{"compound": "TlTaO4", "space_group": "P2/c", "method": "r2SCAN shifted to the HSE06 gap", "refractive index n (λ → ∞)": 2.22, "ion-clamped dielectric constant": 4.95, "real part of the complex refractive index at 589 nm": 2.30, "birefringence in the long-wavelength limit": 0.110, "refractive-index anisotropy at 589 nm": 0.129, "Abbe number": 20}
{"compound": "Tl2YBiSe4", "space_group": "P2/m", "method": "r2SCAN shifted to the HSE06 gap with spin–orbit coupling", "refractive index n (λ → ∞)": 3.53, "ion-clamped dielectric constant": 12.5, "real part of the complex refractive index at 589 nm": 4.42, "birefringence in the long-wavelength limit": 0.207, "refractive-index anisotropy at 589 nm": 0.193, "threshold energy for direct absorption of 1 per micrometer [eV]": 1.02}
{"compound": "K2Cu2MnBr6", "space_group": "C2/m", "method": "r2SCAN+U+rVV10 shifted to the HSE06 gap", "refractive index n (λ → ∞)": 1.88, "ion-clamped dielectric constant": 3.55, "real part of the complex refractive index at 589 nm": 1.95, "birefringence in the long-wavelength limit": 0.066, "refractive-index anisotropy at 589 nm": 0.071, "Abbe number": 18}
{"compound": "Ca2SnO2Se2", "space_group": "C2/m", "method": "r2SCAN shifted to the HSE06 gap", "refractive index n (λ → ∞)": 2.35, "ion-clamped dielectric constant": 5.50, "real part of the complex refractive index at 589 nm": 2.48, "birefringence in the long-wavelength limit": 0.270, "refractive-index anisotropy at 589 nm": 0.345, "threshold energy for direct absorption of 1 per micrometer [eV]": 3.15}
{"compound": "RbNa2ScBr6", "space_group": "R3", "method": "r2SCAN+rVV10 shifted to the HSE06 gap", "refractive index n (λ → ∞)": 1.75, "ion-clamped dielectric constant": 3.06, "real part of the complex refractive index at 589 nm": 1.79, "birefringence in the long-wavelength limit": 0.007, "refractive-index anisotropy at 589 nm": 0.009, "Abbe number": 26}
{"compound": "NaAg2AlF6", "space_group": "R-3", "method": "r2SCAN shifted to the HSE06 gap", "refractive index n (λ → ∞)": 1.54, "ion-clamped dielectric constant": 2.37, "real part of the complex refractive index at 589 nm": 1.55, "birefringence in the long-wavelength limit": 0.004, "refractive-index anisotropy at 589 nm": 0.005, "Abbe number": 67}
{"compound": "Cs5Br4F", "space_group": "I4", "method": "r2SCAN+rVV10 shifted to the HSE06 gap", "refractive index n (λ → ∞)": 1.62, "ion-clamped dielectric constant": 2.62, "real part of the complex refractive index at 589 nm": 1.64, "birefringence in the long-wavelength limit": 0.001, "refractive-index anisotropy at 589 nm": 0.000, "Abbe number": 40}
{"compound": "Zn4MnOS4", "space_group": "Cm", "method": "r2SCAN shifted to the HSE06 gap", "refractive index n (λ → ∞)": 2.29, "ion-clamped dielectric constant": 5.24, "real part of the complex refractive index at 589 nm": 2.41, "birefringence in the long-wavelength limit": 0.023, "refractive-index anisotropy at 589 nm": 0.033, "threshold energy for direct absorption of 1 per micrometer [eV]": 2.67}
{"compound": "FeP3", "space_group": "P-1", "method": "r2SCAN shifted to the HSE06 gap", "refractive index n (λ → ∞)": 3.73, "ion-clamped dielectric constant": 13.9, "real part of the complex refractive index at 589 nm": 4.30, "birefringence in the long-wavelength limit": 0.125, "refractive-index anisotropy at 589 nm": 0.296, "threshold energy for direct absorption of 1 per micrometer [eV]": 2.17}
{"compound": "AgHg2AsO4", "space_group": "Pbam", "method": "r2SCAN shifted to the HSE06 gap", "refractive index n (λ → ∞)": 2.23, "ion-clamped dielectric constant": 4.99, "real part of the complex refractive index at 589 nm": 2.40, "birefringence in the long-wavelength limit": 0.244, "refractive-index anisotropy at 589 nm": 0.347, "threshold energy for direct absorption of 1 per micrometer [eV]": 2.67}
{"compound": "Li4NCl", "space_group": "R-3m", "method": "r2SCAN shifted to the HSE06 gap", "refractive index n (λ → ∞)": 1.90, "ion-clamped dielectric constant": 3.61, "real part of the complex refractive index at 589 nm": 1.98, "birefringence in the long-wavelength limit": 0.045, "refractive-index anisotropy at 589 nm": 0.036, "Abbe number": 14}
{"compound": "K3ScSi2O7", "space_group": "P63/mmc", "method": "r2SCAN shifted to the HSE06 gap", "refractive index n (λ → ∞)": 1.64, "ion-clamped dielectric constant": 2.69, "real part of the complex refractive index at 589 nm": 1.66, "birefringence in the long-wavelength limit": 0.000, "refractive-index anisotropy at 589 nm": 0.000, "Abbe number": 54}